Crystal	Method	Minimum optical phonon frequency ω_min at the Γ point (imaginary modes negative) [cm⁻¹]
L12 Ni₃In	PET-OMat-S (machine-learned potential)	130.4